According to DFT (r2SCAN), TaNbB₃ (Amm2) has a longest center-to-vertex distance in the Nb coordination polyhedron of 2.559 Å.